Simulation summary

Formula & Symmetry & Theory & Result \\
\hline
Ra4AuHg2Tl & P4/mmm & PBE & unit cell volume 318.3 Å³; number of formula units Z 1 \\
K3ScCr2S6 & No. 12 & r2SCAN & unit cell volume (24 atoms) 510.2 Å³ \\
rock-salt TiC & No. 225 & WC & volume of the conventional unit cell (8 atoms) 79.60 Å³ \\
CsBC2F8 & No. 11 & r2SCAN & volume of the unit cell (24 atoms) 360.2 Å³ \\
Zr7TiNb8O24N8 & No. 1 & HSE06 & volume of the unit cell 512.6 Å³; number of formula units Z 1 \\
Ag5CuSn2 & No. 25 & PET-MAD-S 1.6 (machine-learned potential) & unit-cell volume (Z = 1) 144.7 Å³ \\
TaNb5Te4 & P4/mmm & r²SCAN+rVV10 & volume of the conventional unit cell 225.3 Å³; number of formula units Z 1 \\
TiNbRhIr & No. 119 & r2SCAN & unit cell volume (Z = 2) 122.9 Å³ \\
cubic SrNiO3 & - & r²SCAN+U & unit cell volume (5 atoms) 56.30 Å³; volume per atom 11.26 Å³ \\
Mn2OSe & No. 166 & PBEsol & unit cell volume (hexagonal axes, Z = 3) 164.5 Å³ \\
Au3In2Sn & No. 12 & PBEsol & unit cell volume (Z = 2) 250.2 Å³ \\
LaLu5Bi2O6 & No. 8 & PBEsol & cell volume (28 atoms) 505.8 Å³ \\
Sc6Zn5Si & No. 65 & r2SCAN & cell volume V (Z = 2) 438.0 Å³ \\
AcLaTl2Te4 & No. 10 & r2SCAN & conventional cell volume 316.6 Å³; number of formula units Z 1; volume per atom 39.58 Å³ \\
MgHf2O5 & No. 63 & MACE-MPA-0 (machine-learned potential) & unit cell volume 434.2 Å³; number of formula units Z 4; volume per atom 13.57 Å³ \\
Hf4PdCd & No. 12 & SevenNet-l3i5 (machine-learned potential) & unit-cell volume (12 atoms) 249.1 Å³; volume per atom 20.76 Å³ \\